1. Ge2IrO6 [Pmn21]: DFT-r2SCAN net magnetisation 0.00 μB per formula unit
2. GeNa2S3 [Pnma]: DFT-r2SCAN net magnetic moment 0.00 μB per formula unit
3. Fe2Ir [C2/m]: DFT-PBEsol net magnetic moment 5.03 μB per formula unit
4. Bi3O7Os [P21]: DFT-r2SCAN magnetic moment per formula unit 0.00 μB
5. B2FeRhRu4Ti2 [P2/m]: DFT-r2SCAN magnetic moment 0.23 μB per formula unit
6. Ge53Ti [F-43m]: DFT-r2SCAN net magnetic moment 0.00 μB per formula unit
7. CrIr2Te4 [C2/m]: PBEsol+SOC (remark: another spin order may be lower) net magnetisation per formula unit 3.86 Bohr magnetons
8. Al2Mn7 [P-3m1]: DFT-PBEsol (remark: doubtful; another spin order may be lower) net magnetisation per formula unit 2.23 Bohr magnetons
9. TiYLu2O6 [R32]: DFT-PBE (remark: another spin order may be lower) magnetic moment 1.0 μB/formula unit
10. BaGe2NbN5 [P21/c]: r2SCAN+rVV10 magnetic moment per formula unit 0.00 μB
11. FeNi2Pt [I-4m2]: DFT (LDA) net magnetisation 4.38 μB per formula unit
12. FePdSb4 [P2/m]: r2SCAN+rVV10 magnetic moment 0.00 μB per formula unit
13. AlO10RbTh2Ti2 [P21/c]: DFT-PBEsol magnetic moment 0.00 μB per formula unit
14. ZnRh2SiS6 [P21]: r2SCAN+rVV10 total magnetic moment per formula unit 0.00 μB
15. Al4BaO8Pb [P21]: DFT-r2SCAN net magnetisation 0.00 μB per formula unit
16. Sr2PbTeSe2 [I4/mmm]: r2SCAN+rVV10 total spin moment 0.00 μB per formula unit